DFT results

Compound; Space group; Theory; Result
Cu3PdBa2Ge4; P-4m2, No. 115; r2SCAN; "absolute value of eQV_zz/h at the palladium nucleus 86.7 MHz; highest Pd NQR frequency 26.0 MHz"
ZnGeTeO6; P-31c, No. 163; r2SCAN; "absolute value of eQV_zz/h at the germanium nucleus 11.0 MHz; highest Ge NQR frequency 1.83 MHz; EFG Vzz (Te) 4.64 ×10²¹ V/m²; electric field gradient asymmetry η at the tellurium nucleus 0.00; EFG Vzz (O) -12.1 ×10²¹ V/m²; electric field gradient asymmetry η at the oxygen nucleus 0.60"
Al2CrZr6; P-62m, No. 189; r2SCAN; "absolute value of eQV_zz/h at the aluminum nucleus 11.3 MHz; highest Al NQR frequency 3.40 MHz"
Ag5PdMg2; Pbam, No. 55; r2SCAN; "absolute value of eQV_zz/h at the palladium nucleus 84.0 MHz; highest Pd NQR frequency 25.1 MHz"